Sc$_{3}$MgPt$_{2}$ in #26 by r2SCAN meta-GGA -> wavelength of the dip in R(λ) 400 nm, dip reflectance 35 %